Computed values

When AlNb2O6 (Cmmm) is calculated with r2SCAN+D4, the net magnetization is 0.00 μ_B/atom.

We ran r2SCAN+rVV10 on NaThBi4 (Cmcm) and found that its net magnetization is 0.00 μ_B/atom.

When Ca3GaP3 (Pnma) is calculated with r2SCAN+rVV10, the net magnetization is 0.00 μ_B/atom.

We ran DFT (r2SCAN) on SrEr2Mg5 (P4/mmm) (remark: 4f moments left out; the magnetic order is undecided) and found that its net magnetization is 0.09 μ_B/atom.

We ran DFT (r2SCAN) on BaI2 (P-62m) and found that its net magnetization is 0.00 μ_B/atom.

When bismuth trifluoride (Fm-3m) is calculated with r2SCAN+rVV10, the net magnetization is 0.00 μ_B/atom.

When Tl2HgTe2 (Ibam) is calculated with r2SCAN+rVV10, the net magnetization is 0.00 μ_B/atom.

When CaCu (P63/mmc) is calculated with r2SCAN+rVV10, the net magnetization is 0.00 μ_B/atom.

When perovskite potassium nickel trifluoride (uniaxial strain ∥ [110]: +2.4%, transverse dimensions constant) is calculated with DFT (PBE), the net magnetization is 0.00 μ_B/atom.

When PbBiPo (P4/nmm) is calculated with DFT (r2SCAN), the net magnetization is 0.00 μ_B/atom.

We ran r2SCAN+rVV10 on AcBe2SeBr5 (P-421m) and found that its net magnetization is 0.00 μ_B/atom.

We ran r2SCAN+U+rVV10 on potassium tetrachloromanganate(II) (I4/mmm) and found that its net magnetization is 0.00 μ_B/atom.